Simulation summary

According to r²SCAN+rVV10, C10H8CaF4O6 in C2/c has an energy above the convex hull of 318 meV atom⁻¹, a cohesion energy of 5.01 eV atom⁻¹ and a density ρ of 1.66 g/cm3.

At the HISS level, YLaPdCu in F-43m shows an incompressibility of 69 GPa.

At the DFT-r2SCAN level, HfPd2Zn in Pmmn shows an imaginary dielectric function ε2 (interband only) at 0.5 eV of 38, an imaginary dielectric function ε2 (interband only) at 0.75 eV of 29, an imaginary dielectric function ε2 (interband only) at 1 eV of 28, an imaginary dielectric function ε2 (interband only) at 1.25 eV of 20, an imaginary dielectric function ε2 (interband only) at 1.5 eV of 17 and an imaginary dielectric function ε2 (interband only) at 2 eV of 18.

According to r²SCAN + SOC, Sr4Sn2Se9 in Pbam has a spin splitting of the valence band of 0.00 meV, a valence-band spin-splitting strength αv of 0.00 eV Å, a spin-splitting energy ΔE (CB) of 0.00 meV and a conduction band spin splitting parameter αc of 0.00 eV Å.

According to DFT-r2SCAN, a Se-for-As substitution (Se_As) (site 2 of 2) in In4Ga4As3Sb5 in P1 (1/6 substitution) has a unit-cell edge length a of 6.220 Å, a cell parameter along the b axis of 8.792 Å, a cell parameter along the c axis of 9.767 Å, an average nearest-neighbor distance at the 4-coordinate dopant site of 2.700 Å and a volume change per atom of 1.115 %.

According to DFT-r2SCAN, MoNi12Sn3 in P4/mmm has an incompressibility of 198 GPa.

At the r²SCAN+U level, triclinic NaTiSi2O6 (absolute temperature 300 K) shows a third-order force as a percentage of the second-order force for classical thermal displacements of 14, a percentage share of four-phonon interactions in the scattering of heat-conducting phonons of 8 and a 100 × κC/(κP + κC) of 10.

According to r²SCAN + SOC, C4H6N8O8 in P2_1 has a spin splitting of the valence band of 0.00 meV and a spin-splitting energy ΔE (CB) of 0.00 meV.

According to DFT-PBEsol, Sc5BiSe4 in Immm (+1% (001) biaxial strain) has a near-Fermi-level density of states (DOS, window half-width ≈ 0.2 eV) of 0.549 states/eV per atom, an energy difference ΔE with respect to the unstrained lattice of 1.924 meV atom⁻¹ and an average in-plane stress (σxx + σyy)/2 (tensile > 0) of 1.416 GPa.

According to DFT-r2SCAN, GdMgGa in P-62m has an incompressibility of 62 GPa.

At the DFT-HSE06 level, Li3AuZn in C2/c (in the unit cell of Pd3AuZn) shows a near-Fermi-level density of states (DOS, window half-width ≈ 0.2 eV) of 0.294 states/eV per atom.

According to r²SCAN+U, Li2MnVF6 in R3 has a m(Mn) of 4.23 Bohr magnetons and a m(V) of -2.27 Bohr magnetons.

At the DFT-r2SCAN level, Ru2Al3 in I4/mmm (sheared by +2.25% between the [100] and [001] axes) (remark: without LO-TO splitting) shows a top zone-centre optical mode of 418 cm^-1.

According to PET-OMat-S (machine-learned potential), Sr2Mg2Au2SiGe3 in C2 has an average volume per atom of 21.9 Å³/atom.

At the r²SCAN with HSE06 band edges level, a Si-for-Al substitution (Si_Al) in ZnAlPSe in R3m shows a N_unpaired (q = +1) of 0.00, a N_unpaired (q = 0) of 1 and a N_unpaired (q = -1) of 0.00.

At the r²SCAN+rVV10 level, BaBi2S4 in Cc shows an elastic modulus c44 of 14.8 GPa, an elastic modulus c55 of 14.2 GPa, an elastic modulus c66 of 15.4 GPa, an elastic modulus c15 of 0.3 GPa, an elastic modulus c25 of 3.0 GPa and an elastic modulus c35 of 3.7 GPa.